DFT results

With PBEsol, we obtain for Ni$_2$AgSn in #225 a conventional cell volume (Z = 4) of 225.7 Å³.

With PET-OMat-S (machine-learned potential), we obtain for Ag$_5$Al$_6$ in #12 a conventional cell volume of 371.6 Å³ and a number of atoms in the cell of 22.

Calculations on NbRuPtCu in Pmmm with LDA yield a conventional cell volume (4 atoms) of 55.33 Å³.

With rev-vdW-DF2, we obtain for SeTe in C2/m a conventional cell volume of 243.2 Å³, a number of formula units Z of 4 and a volume per atom of 30.40 Å³.

Calculations on Hg$_3$BeTe$_4$ in #121 with r²SCAN+rVV10 yield a conventional cell volume of 496.6 Å³, a number of atoms in the cell of 16 and a volume per atom of 31.04 Å³.

Calculations on Bi$_3$AuO$_6$ in #36 with r2SCAN yield a conventional cell volume of 650.0 Å³ and a number of formula units Z of 4.

Calculations on Pd$_5$Pt in #123 with r2SCAN yield a conventional cell volume (Z = 1) of 89.82 Å³ and a volume per atom of 14.97 Å³.

Calculations on sodium metaborate (NaBO$_2$) in #167 with r²SCAN+rVV10 yield a conventional cell volume (hexagonal axes) of 758.2 Å³ and a number of atoms in the cell of 72.

Calculations on YSc$_2$In$_3$N$_6$ in #156 with HSE06 yield a conventional cell volume (Z = 1) of 149.3 Å³.

Calculations on ScTi$_2$Fe$_3$ in #123 with PET-OMat-S (machine-learned potential) yield a conventional cell volume (6 atoms) of 81.45 Å³ and a volume per atom of 13.58 Å³.

Calculations on Mn$_3$Zn$_2$Al in #164 with r2SCAN yield a conventional cell volume (6 atoms) of 84.54 Å³.

Calculations on YRu2Cu2C in P4/mmm with r2SCAN yield a conventional cell volume (6 atoms) of 86.46 Å³.

With PET-OMat-S (machine-learned potential), we obtain for HfTiW$_2$Si$_4$ in #47 a conventional cell volume of 122.4 Å³ and a number of atoms in the cell of 8.

With r2SCAN, we obtain for Sr$_8$CoMn$_2$N$_8$ in #12 a conventional cell volume of 711.7 Å³ and a number of formula units Z of 2.

With r2SCAN, we obtain for LiSmCu$_2$P$_2$ in #164 a conventional cell volume (6 atoms) of 92.28 Å³ and a volume per atom of 15.38 Å³.

Calculations on α-nickel(II) sulfide in #194 with SevenNet-l3i5 (machine-learned potential) yield a conventional cell volume (4 atoms) of 53.22 Å³.